Calculated properties

4H-ZnS by LDA => unit cell volume 151.7 Å³, number of atoms in the cell 8
Ti5Hf3N10 (C2/m) by r2SCAN => volume of the unit cell 377.3 Å³, number of formula units Z 2, volume per atom 10.48 Å³
PtCo6Mn (P4/mmm) by PBEsol (remark: doubtful) => unit cell volume 87.84 Å³, number of atoms in the cell 8
Ti3IrSi4 (Pm) by PBEsol => conventional cell volume 113.1 Å³, number of atoms in the cell 8, volume per atom 14.14 Å³
RbLiSeO4 (F-43m) by MACE-MPA-0+D3(BJ) (machine-learned potential) => unit cell volume (28 atoms) 532.8 Å³
Ca6AuZn5 (Cmmm) by r2SCAN => volume of the conventional unit cell 580.3 Å³, number of atoms in the cell 24
TaTi2C2N (P63/mmc) by r2SCAN => unit cell volume (12 atoms) 122.9 Å³
hcp Tc by PBE => volume of the conventional unit cell (2 atoms) 28.88 Å³
CuUAs2 (P4/nmm) by PET-OMat-S (machine-learned potential) => volume of the conventional unit cell 150.0 Å³, number of atoms in the cell 8
AlGaNbTi (Pmmm) by TPSS => unit-cell volume (4 atoms) 63.78 Å³
PbGeTeSe (R3m) by r2SCAN+rVV10 => cell volume (hexagonal axes, Z = 3) 341.3 Å³
AuFe2CrN (P4/mmm) by PET-OMat-S (machine-learned potential) => unit cell volume (5 atoms) 58.37 Å³